L21 Fe$_{2}$NbAl, (100) surface plane, outermost layer a half layer of Fe, subsurface NbAl by r²SCAN -> scalar surface stress ½ Tr f (positive if tensile) 2.8 N/m
RuO3 (P6322), (0001) surface, ending in half a plane of O over Ru by r²SCAN -> scalar surface stress ½ Tr f (positive if tensile) -3.1 N/m
Mg2Au (Pnma), (100) surface, ending in Mg over Mg and Au by r²SCAN -> scalar surface stress ½ Tr f (positive if tensile) 0.9 N/m
Na$_{2}$Ti$_{2}$Sb$_{2}$O (#139), (001) surface plane, outermost layer Na, subsurface Sb by r²SCAN -> scalar surface stress ½ Tr f (positive if tensile) 0.2 N/m
Hg(OH)F (#19), (010) surface plane, outermost layer OF, subsurface Hg$_{2}$H$_{2}$ by r²SCAN -> scalar surface stress ½ Tr f (positive if tensile) 0.1 N/m
Ta$_{3}$SiN$_{4}$ (#221), (211) surface plane, outermost layer a half layer of Ta$_{2}$N$_{2}$, subsurface TaSiN$_{2}$ by r²SCAN -> scalar surface stress ½ Tr f (positive if tensile) 4.1 N/m
GdRu$_{2}$P$_{2}$ (#139), (001) surface plane, outermost layer a half layer of Gd, subsurface P by r²SCAN -> scalar surface stress ½ Tr f (positive if tensile) 1.3 N/m
SO$_{3}$ (#14), (100) surface plane, outermost layer 2 O, subsurface S by r2SCAN+rVV10 -> scalar surface stress ½ Tr f (positive if tensile) 0.0 N/m
Hf$_{2}$Pd (#139), (101) surface plane, outermost layer a half layer of Pd, subsurface Hf by r²SCAN -> scalar surface stress ½ Tr f (positive if tensile) 1.5 N/m
ScAu4 (I4/m), (101) surface, ending in Au over Au and Sc by r²SCAN -> scalar surface stress ½ Tr f (positive if tensile) 1.6 N/m
CuAl$_{3}$P$_{2}$Se$_{2}$ (#115), (001) surface plane, outermost layer a half layer of Cu, subsurface Se by r²SCAN -> scalar surface stress ½ Tr f (positive if tensile) -0.1 N/m
C$_{5}$H$_{5}$CoN$_{5}$O$_{3}$ (#2), (001) surface plane, outermost layer H, subsurface HO by r2SCAN+rVV10 -> scalar surface stress ½ Tr f (positive if tensile) 0.1 N/m
Ti$_{5}$CuSb$_{3}$ (#193), (10$\bar{1}$1) surface plane, outermost layer a half layer of Ti$_{2}$Cu, subsurface Sb by r²SCAN -> scalar surface stress ½ Tr f (positive if tensile) 2.0 N/m
MgRh$_{4}$ (#87), (110) surface plane, outermost layer a half layer of Mg, subsurface Rh by r²SCAN -> scalar surface stress ½ Tr f (positive if tensile) 2.0 N/m
Sr$_{2}$Ir$_{5}$B$_{4}$ (#69), (010) surface plane, outermost layer a half layer of Sr$_{2}$Ir, subsurface 2 B by r²SCAN -> scalar surface stress ½ Tr f (positive if tensile) 0.6 N/m
SrLaO (#12), (20$\bar{1}$) surface plane, outermost layer O, subsurface SrLa by r2SCAN+rVV10 -> scalar surface stress ½ Tr f (positive if tensile) 0.4 N/m